Calculated properties

* orthorhombic TbNiGe2 in No. 63: r²SCAN absorptive part of the interband relative permittivity at 0.5 eV 49, absorptive part of the interband relative permittivity at 0.75 eV 32, absorptive part of the interband relative permittivity at 1 eV 22, absorptive part of the interband relative permittivity at 1.25 eV 21, absorptive part of the interband relative permittivity at 1.5 eV 18, absorptive part of the interband relative permittivity at 2 eV 16
* orthorhombic La2Pt5Cu5 in No. 47: r²SCAN absorptive part of the interband relative permittivity at 0.5 eV 39, absorptive part of the interband relative permittivity at 0.75 eV 31, absorptive part of the interband relative permittivity at 1 eV 34, absorptive part of the interband relative permittivity at 1.25 eV 30, absorptive part of the interband relative permittivity at 1.5 eV 30, absorptive part of the interband relative permittivity at 2 eV 25
* orthorhombic ScTaPt2 in No. 38: r²SCAN absorptive part of the interband relative permittivity at 0.5 eV 62, absorptive part of the interband relative permittivity at 0.75 eV 40, absorptive part of the interband relative permittivity at 1 eV 32, absorptive part of the interband relative permittivity at 1.25 eV 30, absorptive part of the interband relative permittivity at 1.5 eV 28, absorptive part of the interband relative permittivity at 2 eV 22
* trigonal HfPd3Al2 in No. 164: r²SCAN absorptive part of the interband relative permittivity at 0.5 eV 74, absorptive part of the interband relative permittivity at 0.75 eV 41, absorptive part of the interband relative permittivity at 1 eV 24, absorptive part of the interband relative permittivity at 1.25 eV 22, absorptive part of the interband relative permittivity at 1.5 eV 19, absorptive part of the interband relative permittivity at 2 eV 13
* monoclinic Sr2Ir2Si2B in No. 12: r²SCAN absorptive part of the interband relative permittivity at 0.5 eV 18, absorptive part of the interband relative permittivity at 0.75 eV 17, absorptive part of the interband relative permittivity at 1 eV 15, absorptive part of the interband relative permittivity at 1.25 eV 14, absorptive part of the interband relative permittivity at 1.5 eV 13, absorptive part of the interband relative permittivity at 2 eV 10
* tetragonal LaMg4 in No. 87: r²SCAN absorptive part of the interband relative permittivity at 0.5 eV 57, absorptive part of the interband relative permittivity at 0.75 eV 67, absorptive part of the interband relative permittivity at 1 eV 61, absorptive part of the interband relative permittivity at 1.25 eV 35, absorptive part of the interband relative permittivity at 1.5 eV 31, absorptive part of the interband relative permittivity at 2 eV 23
* Y6Rh2Te3S in C2/m: r²SCAN+rVV10 absorptive part of the interband relative permittivity at 3 eV 10, absorptive part of the interband relative permittivity at 5 eV 11
* monoclinic GeIrS3 in No. 11: r²SCAN+rVV10 absorptive part of the interband relative permittivity at 3 eV 12, absorptive part of the interband relative permittivity at 5 eV 9.7
* tetragonal Cu5GaP in No. 123: r²SCAN absorptive part of the interband relative permittivity at 0.5 eV 46, absorptive part of the interband relative permittivity at 0.75 eV 41, absorptive part of the interband relative permittivity at 1 eV 27, absorptive part of the interband relative permittivity at 1.25 eV 18, absorptive part of the interband relative permittivity at 1.5 eV 12, absorptive part of the interband relative permittivity at 2 eV 9.5
* orthorhombic Hf4CuC2 in No. 63: r²SCAN absorptive part of the interband relative permittivity at 3 eV 9.5, absorptive part of the interband relative permittivity at 5 eV 8.0
* orthorhombic Ru5Zn2B4 in No. 55: r²SCAN absorptive part of the interband relative permittivity at 3 eV 17, absorptive part of the interband relative permittivity at 5 eV 9.5
* B2 TiCo in Pm-3m: r²SCAN absorptive part of the interband relative permittivity at 3 eV 30, absorptive part of the interband relative permittivity at 5 eV 8.8